DFT results

| Crystal | Theory | Remark | Result |
|---|---|---|---|
| Mg2NF(001) [I41/amd]/tungsten diselenide (0001) [P63/mmc] | r²SCAN+rVV10 | - | work of separation 0.450 J/m²; shortest distance across 2.83 Å; interface dipole -0.224 eV |
| AgScSe2(10-12) [P-3m1]/lanthanum copper oxyselenide (101) [P4/nmm] | r²SCAN+rVV10 | - | work of separation 1.49 J/m²; shortest distance across 1.98 Å; interface dipole 0.76 eV |
| molybdenum(110)–scandium phosphate (100) interface | r²SCAN+rVV10 | this method failed a lab check: a work of adhesion's change between two substrates | work of separation 1.07 J/m²; work of adhesion (at most twice the metal's surface energy) 1.07 J/m²; contact angle 133 degrees |
| Ru(0001) on NiGe(011) (MnP structure) | r²SCAN+rVV10 | this method failed its lab check | work of separation 3.21 J/m²; work of adhesion (at most twice the metal's surface energy) 3.21 J/m²; contact angle 91 degrees |
| gallium fluoride (10-14) [R-3c]/xenon(110) [Fm-3m] | r²SCAN+rVV10 | - | work of separation 0.0947 J/m²; shortest distance across 3.31 Å; interface dipole 0.353 eV |
| barium selenide (100) [Fm-3m]/ScNiSb(110) [F-43m] | r²SCAN+rVV10 | - | work of separation 0.724 J/m²; shortest distance across 2.47 Å; interface dipole -1.83 eV |
| Zn(0001) on MoB(112) (α-MoB structure) | r²SCAN+rVV10 | - | work of separation 2.16 J/m²; work of adhesion (at most twice the metal's surface energy) 1.15 J/m²; contact angle 0 degrees; spacing 2.00 Å |
| Fm-3m Ag(100) on R-3 Ba2BiSbO6(11-20) | r²SCAN+rVV10 | this method failed a lab check: work of separation | work of separation 0.837 J/m² |
| barium titanate (110) [P4mm]/copper indium sulfide (110) [I-42d] | r²SCAN+rVV10 | - | work of separation 1.21 J/m²; shortest distance across 2.24 Å; interface dipole -1.11 eV |
| P63/mmc Mg(10-11) on Pnma Ca2Si(001) | r²SCAN+rVV10 | this method failed a lab check: work of separation | work of separation 1.08 J/m² |
| YbHg(110) [Pm-3m]/magnesium tungstate (110) [P2/c] | r²SCAN+rVV10 | this method failed a lab check: work of separation | work of separation 1.75 J/m² |
| titanium(0001) [P63/mmc]/cadmium selenide (0001)A [P63mc] | r²SCAN+rVV10 | this method failed a lab check: work of separation | work of separation 2.43 J/m² |
| tantalum disilicide (0001) [P6422]/zirconia(111) [Fm-3m] | r²SCAN+rVV10 | this method failed a lab check: work of separation | work of separation 1.51 J/m² |
| copper aluminum ditelluride (001) [I-42d]/AgIn5Se8(001) [P-42m] | r²SCAN+rVV10 | - | work of separation 0.23 J/m²; shortest distance across 2.85 Å; interface dipole -0.48 eV |
| terbium oxytelluride (101) [I4/mmm]/SiC2N4(110) [Pn-3m] | r²SCAN+rVV10 | - | work of separation 0.54 J/m²; shortest distance across 2.38 Å; interface dipole -2.50 eV |
| Fm-3m NaCl(100) on R-3 CaSnO3(0001) | r²SCAN+rVV10 | - | work of separation 0.488 J/m²; shortest distance across 2.28 Å; interface dipole 1.79 eV |
| trititanium aluminide (0001) [P63/mmc]/lanthanum hexaboride (111) [Pm-3m] | r²SCAN+rVV10 | - | work of separation 3.73 J/m²; shortest distance across 2.34 Å; contact potential 0.39 eV |
| Ca3SnO(110) [Pm-3m]/strontium titanate (110) [Pm-3m] | r²SCAN+rVV10 | - | work of separation 1.09 J/m²; shortest distance across 2.27 Å |
| molybdenum(111) [Im-3m]/cobalt disilicide (111) [Fm-3m] | r²SCAN+rVV10 | - | work of separation 3.97 J/m²; shortest distance across 2.33 Å; contact potential -1.22 eV |
| Im-3m Ta(110) on C2/c Y2MoO6(010) | r²SCAN+rVV10 | this method failed a lab check: work of separation | work of separation 2.90 J/m² |
| Pm-3m PbTiO3(100) on Pbam PbZrO3(100) | r²SCAN+rVV10 | - | work of separation 1.03 J/m²; shortest distance across 1.95 Å; interface dipole 0.652 eV |
| BL CrAsS4 | r²SCAN+rVV10 | this method failed a lab check: work of separation | work of separation 0.265 J/m² |
| tantalum hemicarbide (0001) [P-3m1]/zinc orthostannate (101) [Imma] [spinel (111)] | r²SCAN+rVV10 | this method failed a lab check: work of separation | work of separation 2.80 J/m² |
| Cu2ZnGeTe4(100) [I-4]/Sb2AsS2(20-1) [C2/m] | r²SCAN+rVV10 | - | work of separation 0.20 J/m²; shortest distance across 3.33 Å; interface dipole -0.12 eV |
| La4Ti3O12(10-14) [R-3]/tantalum(V) nitride (110) [Cmcm] | r²SCAN+rVV10 | - | work of separation 1.68 J/m²; shortest distance across 2.01 Å; interface dipole -1.56 eV |
| molybdenum diselenide (0001) [P63/mmc]/calcium pyrovanadate (001) [P-1] | r²SCAN+rVV10 | - | work of separation 0.35 J/m²; shortest distance across 2.89 Å; interface dipole -0.05 eV |
| lead(111)–Ti-terminated pentatitanium trisilicide (10−11) interface | r²SCAN+rVV10 | - | work of separation 1.99 J/m²; work of adhesion (at most twice the metal's surface energy) 0.93 J/m²; contact angle 0 degrees; spacing 1.88 Å |
| Ti2AlC(0001) [P63/mmc]/cesium dichloroiodide (01-12) [R-3m] | r²SCAN+rVV10 | this method failed a lab check: work of separation | work of separation 3.29 J/m² |
| yttrium scandate (001) [Pnma]/cadmium telluride (110) [F-43m] | r²SCAN+rVV10 | - | work of separation 0.630 J/m²; shortest distance across 2.21 Å; interface dipole -0.836 eV |
| silver(111)–tetragonal zirconia-type hafnium oxide (101) interface | r²SCAN+rVV10 | this method failed a lab check: a work of adhesion's change between two substrates | work of separation 0.680 J/m²; work of adhesion (at most twice the metal's surface energy) 0.678 J/m²; contact angle 117 degrees |
| Fm-3m SrO(100) on R3m GeTe(11-20) | r²SCAN+rVV10 | - | work of separation 0.366 J/m²; shortest distance across 3.47 Å; interface dipole -0.644 eV |
| Au(001) on V2C(110) (ζ-Fe2N structure) | r²SCAN+rVV10 | - | work of separation 3.29 J/m²; work of adhesion (at most twice the metal's surface energy) 2.79 J/m²; contact angle 0 degrees; spacing 1.75 Å |